Fe3MoO6 (space group P2_1) / r2SCAN+U / mass per unit volume 5.33 g/cm3 / signed distance to the hull of all other phases (positive above) 67 meV atom⁻¹